| crystal | symmetry | case | method | remark | result |
|---|---|---|---|---|---|
| amorphous Ta57Nb43 oxide | - | - | r2SCAN with HSE06's shift | a learned potential made the glass | calculated Tauc optical gap 4.387 eV; refractive index at 633 nm 2.112 |
| Tb3WO6(BO3) | P63 | Mg on Tb's site | r2SCAN with HSE06 band edges | further charges may be stable | zero-phonon line energy E_ZPL for capture of an electron by the defect with charge 0 3.64 eV; relaxation energy E_rel (electron capture, initial charge 0) 1.29 eV; mean phonon energy of the q → q − 1 electron-capture transition with q = 0 76 meV; classical nonradiative multiphonon (NMP) barrier for electron capture in charge state 0 1.07 eV; emission maximum assuming radiative electron capture by a center of charge 0 2.35 eV; photoluminescence linewidth at room temperature for recombination of a conduction-band electron with the defect in charge state 0 0.78 eV |